Computed values

AgCu2Al [No. 156] by GGA-PBEsol => volume of the conventional unit cell (Z = 3) 162.2 Å³
Ba2W2N5 [No. 12] by r2SCAN+rVV10 => volume of the conventional unit cell (18 atoms) 299.3 Å³
Ca3SnBr3 [No. 221] by r²SCAN => volume of the conventional unit cell (Z = 1) 229.4 Å³
Ge2Si [No. 141] by PET-MAD-S 1.6 (machine-learned potential) => volume of the conventional unit cell (12 atoms) 262.1 Å³
WIr [No. 123] by GAM => volume of the conventional unit cell (2 atoms) 29.89 Å³, volume per atom 14.95 Å³
Be3CuO4 [No. 38] by GGA-PBE => volume of the conventional unit cell (16 atoms) 135.7 Å³, volume per atom 8.482 Å³
W2MoN3 [No. 187] by rSCAN => volume of the conventional unit cell 61.20 Å³, number of formula units Z 1, volume per atom 10.20 Å³
PaPtSi [P-3m1] by r²SCAN => volume of the conventional unit cell (6 atoms) 118.5 Å³
Li2AgBiBr6 [No. 5] by r2SCAN+rVV10 => volume of the conventional unit cell (20 atoms) 540.6 Å³
HfSe5 [No. 63] by LDA => volume of the conventional unit cell 587.3 Å³, number of formula units Z 4
Ti4AlAsN2 [No. 187] by SCAN => volume of the conventional unit cell (Z = 1) 103.2 Å³
calcium titanium trioxide [No. 99] by r²SCAN => volume of the conventional unit cell (5 atoms) 58.70 Å³
Nb2Co3Cu [Ama2] by MACE-MPA-0 (machine-learned potential) => volume of the conventional unit cell 311.2 Å³, number of formula units Z 4
niobium(IV) oxychloride [No. 5] by r2SCAN+D4 => volume of the conventional unit cell (16 atoms) 329.0 Å³, volume per atom 20.56 Å³
K2TiMoO6 [No. 123] by PET-OMat-S (machine-learned potential) => volume of the conventional unit cell 124.1 Å³, number of atoms in the cell 10
MgMn6Se5Te2 [No. 160] by r²SCAN (remark: not the ground state) => volume of the conventional unit cell (hexagonal axes, Z = 3) 1166 Å³, volume per atom 27.76 Å³